| Crystal | Space group | System | Method | Lowest optical phonon frequency at Γ (imaginary shown as negative) [cm-1] |
|---|---|---|---|---|
| ordered CuIn$_{0.5}$Ga$_{0.5}$Te$_{2}$ | I$\bar{4}$2m | +0.5% biaxial strain in the (001) plane | N12 | 51.22 |